Computed values

According to r2SCAN, BaCu4As2 (R-3m) has a Cu–As nearest-neighbor distance of 2.43 Å and a Ba–As nearest-neighbor distance of 3.29 Å.
At the r2SCAN level, TiTa2Rh9 (P4/mmm) shows a nearest-neighbour Rh–Rh distance of 2.71 Å, a Ta–Rh nearest-neighbor distance of 2.71 Å and a Ti–Rh nearest-neighbor distance of 2.71 Å.
According to r²SCAN+U, MgNb4VO12 (P1) has a Nb–O nearest-neighbor distance of 1.86 Å, a Mg–O nearest-neighbor distance of 2.03 Å and a V–O nearest-neighbor distance of 2.09 Å.
At the r2SCAN level, Mg3In2Ga2 (C2/m) shows a Mg–Ga nearest-neighbor distance of 2.90 Å and an In–Ga nearest-neighbor distance of 3.00 Å.